Calculations on MnV5O12 (space group Pm, no. 6) with r2SCAN+U yield an energy by which FM order is favored over the best competing order of 4 meV per magnetic atom.
With r2SCAN+U, we obtain for Nb3V3O8 (space group P21/m) an energy by which FM order is favored over the best competing order of -85 meV per magnetic atom.